Calculated properties

When FePd4 (I4/m) (spins up-up-down) is calculated with PBEsol, the magnetic moment is 0.28 Bohr magnetons per atom. We ran r2SCAN on Gd3Os (Pnma) and found that its magnetic moment is 0.00 Bohr magnetons per atom. We ran r2SCAN on TcBaSiO5 (#58) and found that its magnetic moment is 0.00 Bohr magnetons per atom. When the Mg-Mn-Rh compound Mg6MnRh5 (#65) is calculated with r2SCAN, the magnetic moment is 0.00 Bohr magnetons per atom. When CaCu3Ga2Sb2O12 (Pn-3) is calculated with r2SCAN+U, the magnetic moment is 0.15 Bohr magnetons per atom. When AgZn18W17N36 (P-6m2) is calculated with r2SCAN (remark: the magnetic order is undecided), the magnetic moment is 0.01 Bohr magnetons per atom. When MnSiO3 (#148) is calculated with PBEsol, the magnetic moment is 0.00 Bohr magnetons per atom. We ran r2SCAN+rVV10 on SrHo2Te4 (strontium holmium telluride) (#62) (remark: 4f moments left out) and found that its magnetic moment is 0.00 Bohr magnetons per atom. We ran r2SCAN on a (010) film of MgOsO4 (magnesium osmium oxide) (~13 Å slab cut parallel to {110} of the tetragonal parent structure, with Se occupying the outermost O sites) and found that its magnetic moment is 0.15 Bohr magnetons per atom. We ran r2SCAN on the Cr-In-Al compound CrInAl2 (#139) and found that its magnetic moment is 0.00 Bohr magnetons per atom. When Ba2BeNpSe5 (barium beryllium neptunium selenide) (#36) is calculated with r2SCAN+rVV10, the magnetic moment is 0.00 Bohr magnetons per atom. We ran r2SCAN+rVV10 on V6Nb2Al6NiMgO32 (#146) and found that its magnetic moment is 0.00 Bohr magnetons per atom.